Simulation summary

Within r2SCAN+rVV10, NbNiPdTe3 (P21/m, monoclinic) is found to have an unscreened free-electron (Drude) plasma energy of 2.12 eV, a smallest principal value of unscreened ħω_p of 0.90 eV, a lowest plasmon energy of 17.22 eV, a solar absorptance of an opaque sample of 56 %, a luminous transmittance of a 10 nm thick film of 30 % and a hyperbolic bandwidth of 0.08 eV. A neutral Co vacancy (V_Co) in CCoLa2Mg (P4/mmm, tetragonal) (30-atom cell, from the pure elements) was studied in PET-OMat-S (machine-learned potential), where its energy of formation equals 3.09 eV. Within DFT (r2SCAN), Ca2GaIr2Mg3 (Cm, monoclinic) is found to have an elastic modulus c44 of 46.2 GPa, an elastic modulus c55 of 22.3 GPa, an elastic modulus c66 of 30.8 GPa, an elastic modulus c15 of -4.6 GPa, an elastic modulus c25 of 3.5 GPa and an elastic modulus c35 of -4.7 GPa. The (100) surface of TiNb3B4 (Pmm2) (ending in Nb2B2 over TiNbB2) was studied in DFT (r2SCAN), where its vacuum work function equals 3.57 eV. Within DFT (r2SCAN), MgSn3Sr3 (C2/m, monoclinic) is found to have a bare plasma frequency ω_pl of 1.10 eV, a Fermi velocity v_F (rms) of 2.80 ×10⁵ m/s, an interconnect figure of merit ρλ of 126 ×10⁻¹⁶ Ω m², a smallest intraband plasma frequency of 0.59 eV, a maximum plasma energy ħω_p of 1.45 eV and a product of bulk resistivity and mean free path (ρ_0λ) along the optimal axis of 79.8 ×10⁻¹⁶ Ω m². Pr substituting for Zn (Pr_Zn) in S4SeZn5 (I-4m2, tetragonal) (site 4e at 0 0 0.4, in the growth that favours it most) was studied in r2SCAN with HSE06 band edges, where its formation energy with the Fermi level at midgap equals 1.51 eV. Within r2SCAN+rVV10, a-Sn0.51Zn0.22W0.2Ga0.07O1.94 (remark: a learned potential made the glass) is found to have a density of 6.39 g/cm^3. PtRh5Sc6 (Cmmm, orthorhombic) was studied in DFT (r2SCAN), where its unscreened free-electron (Drude) plasma energy equals 4.54 eV, its smallest principal value of unscreened ħω_p equals 4.17 eV, its lowest plasmon energy equals 11.13 eV, its Q_LSP (−ε′/ε″) at 633 nm equals 0.64, its solar absorptance of an opaque sample equals 40 % and its luminous transmittance of a 10 nm thick film equals 48 %. Within DFT (r2SCAN), Y3Rh4Sn4 (Immm) is found to have an electron occupation of the 4d subshell per yttrium atom of 2.0, a mean energy of the filled yttrium 4d states measured from the Fermi level of -2.35 eV, an electron occupation of the 4d subshell per rhodium atom of 8.5, a mean energy of the filled rhodium 4d states measured from the Fermi level of -2.25 eV, an electron occupation of the 5s subshell per tin atom of 1.3 and a mean energy of the filled tin 5s states measured from the Fermi level of -8.04 eV. Within r2SCAN+rVV10 with HSE06 band edges, Ag (111) deposited on β-YF3-type YF3 (111) is found to have an electron Schottky barrier of 4.14 eV. BiIr4S8 (C2/m, monoclinic) was studied in DFT (r2SCAN) (remark: metallic, and in good metals electrons carry most of the heat), where its Pugh's ductility index (B/G) equals 1.89, its longitudinal sound velocity equals 4.87 km/s, its transverse elastic wave velocity v_t equals 2.71 km/s, its average elastic wave velocity v_m equals 3.02 km/s, its Debye temperature equals 342 K and its minimal lattice thermal conductivity (k_min) equals 0.83 W/(m K). Au14InAl (Amm2) was studied in DFT (r2SCAN), where its average volume per atom equals 17.6 A^3/atom. Al3IrTa2 (Pm, monoclinic) was studied in DFT (r2SCAN), where its calculated band gap equals 0.00 eV. CoFeGaMn (Pmmm, orthorhombic) was studied in r2SCAN+SOC, where its orbital moment of Co for c-axis magnetisation equals 0.065 μ_B and its m_orb(Co) for M ∥ a equals 0.061 μ_B. FeAlO3 (R-3) was studied in PBEsol+DMFT at 600 K, where its magnetic-ion contribution to the states at the poorer edge of that gap equals 48 %. a-Hf0.83La0.1Sc0.07Ox was studied in r2SCAN with HSE06's shift (remark: a learned potential made the glass), where its calculated Tauc gap equals 5.501 eV and its optical constant n at 633 nm equals 2.082. Within DFT (r2SCAN), TiMoHfO9 (P4mm) (on the lattice of TiMoIrO9) is found to have a mean nearest-neighbor separation of 1.860 Å and an avg. NN distance at the Hf site (6 neighbors) of 2.009 Å. Ca2LaSnN (P4/mmm) was studied in DFT (r2SCAN), where its bare plasma frequency ω_pl equals 0.84 eV, its Fermi velocity v_F (rms) equals 5.26 ×10⁵ m/s, its interconnect figure of merit ρλ equals 390 ×10⁻¹⁶ Ω m², its smallest intraband plasma frequency equals 0.43 eV, its maximum plasma energy ħω_p equals 0.98 eV and its product of bulk resistivity and mean free path (ρ_0λ) along the optimal axis equals 296 ×10⁻¹⁶ Ω m². Within r2SCAN+SOC, AlGaMo4W2 (P1, triclinic) is found to have a calculated band gap of 0.00 eV. AgAuNi6Zn4 (I4/mmm, tetragonal) was studied in DFT (r2SCAN), where its average volume per atom equals 12.3 A^3/atom. Within DFT (r2SCAN), AuCuZr2 (Pmma, orthorhombic) is found to have an E_f of -0.34 eV/atom. IO6PtRb (P312, trigonal) was studied in SevenNet-0 (machine-learned potential), where its E_f equals -0.76 eV/atom. InPt2Sr2 (Immm, orthorhombic) was studied in DFT (r2SCAN), where its elastic modulus c11 equals 129 GPa, its elastic modulus c12 equals 68.3 GPa, its elastic modulus c13 equals 52.4 GPa, its elastic modulus c22 equals 124 GPa, its elastic modulus c23 equals 38.4 GPa and its elastic modulus c33 equals 88.8 GPa. Within r2SCAN+rVV10, NaO2Rb5Se (P4/mmm, tetragonal) is found to have a calculated smallest direct band-gap energy E_g,dir of 0.79 eV. Cu2Pt3Sr (P6/mmm, hexagonal) was studied in DFT (r2SCAN), where its V_zz at the Sr nucleus equals 2.59 ×10²¹ V/m², its asymmetry parameter of the electric field gradient at Sr equals 0.00, its Sr quadrupolar coupling magnitude equals 19.1 MHz, its highest-frequency Sr NQR line equals 3.19 MHz, its V_zz at the Cu nucleus equals -5.69 ×10²¹ V/m² and its asymmetry parameter of the electric field gradient at Cu equals 0.00. FeNiPt2 (P4/mmm, tetragonal) (-1.5% uniaxial strain along [001]) was studied in DFT (PBEsol), where its lowest zone-center optical phonon frequency (negative if imaginary) equals 108.6 1/cm. A neutral Sn vacancy (V_Sn) in AlPt9Sn2 (P4/mmm, tetragonal) (24-atom cell) was studied in OFR2, where its DOS within ~0.4 eV of E_F equals 0.634 states/eV per atom. Within SOGGA, Co3GaSc2 (P63/mmc, hexagonal) is found to have an E_f of -0.47 eV/atom. Within DFT (r2SCAN), hexagonal diamond silicon (at 300 K) is found to have a frequency below which phonons contribute 50% of κ_L in 100 nm grains of 166 1/cm and a frequency below which phonons contribute 90% of κ_L in 100 nm grains of 338 1/cm. V6InSn (Pm-3) was studied in DFT (r2SCAN), where its normalized volume derivative of the magnetic moment, (V/M)(dM/dV) equals 2.06 and its bulk modulus equals 113 GPa. Within DFT (r2SCAN), B2TiW2 (P4/mbm, tetragonal) is found to have a V_zz at the Ti nucleus of -2.19 ×10²¹ V/m², an asymmetry parameter of the electric field gradient at Ti of 0.00, a Ti quadrupolar coupling magnitude of 13.1 MHz, a highest-frequency Ti NQR line of 2.80 MHz, a V_zz at the W nucleus of -6.07 ×10²¹ V/m² and an asymmetry parameter of the electric field gradient at W of 0.04. Within DFT (r2SCAN), a neutral O vacancy (V_O) in lithiotantite (LiO8Ta3) (site 4e at 0.15 0.07 0.45, O-rich) is found to have an energy of formation of 6.08 eV.